Calculated properties

Q: What does DFT-PBEsol give for Hf2IrPtCu2Al2 [Fmm2]?
A: The volume is 15.4 Å³ per atom.

Task: estimate the HSE06+D3(BJ) result for Ge4SF6 [#146] (at 3 GPa).
Answer: volume 15.8 Å³ per atom

Task: estimate the DFT-PBEsol result for Cd7S2Se2Te3 [#12].
Answer: volume 23.6 Å³ per atom

Task: estimate the DFT-r2SCAN result for HfZrIn2 [Cmmm].
Answer: volume 21.6 Å³ per atom

Q: What does r2SCAN+D3(BJ)-ATM give for BaTiAs2O8 [#12]?
A: The volume is 14.6 Å³ per atom.

Q: What does PET-OMAD-S (machine-learned potential) give for PtSiGe [#123] (2 + 2 superlattice)?
A: The volume is 16.9 Å³ per atom.

Q: What does DFT-r2SCAN give for LiBa4OsO4(BO3)2 [#121]?
A: The volume is 14.1 Å³ per atom.

Q: What does r2SCAN+U+rVV10 give for Na2InVBr6 [#1]?
A: The volume is 29.5 Å³ per atom.

Task: estimate the DFT-PBEsol result for Sc3ZrAu2 [P4/mmm].
Answer: volume 20.1 Å³ per atom

Q: What does DFT-r2SCAN give for Cd2Sc2O5 [#38]?
A: The volume is 13.1 Å³ per atom.

Q: What does DFT-r2SCAN give for LaCu3O6 [P42/nmc]?
A: The volume is 10.6 Å³ per atom.

Task: estimate the mBEEF result for MgPt2In [#225].
Answer: volume 16.2 Å³ per atom

Task: estimate the rev-vdW-DF2 result for Tl2Sc2As2O [#139].
Answer: volume 22.6 Å³ per atom

Task: estimate the r2SCAN+rVV10 result for RbCdCl2F [#123].
Answer: volume 23.9 Å³ per atom

Q: What does HSE06+D3(BJ) give for SnBiSe3 [#148]?
A: The volume is 27.6 Å³ per atom.

Q: What does DFT-r2SCAN give for MgInGaO4 [#160]?
A: The volume is 11.6 Å³ per atom.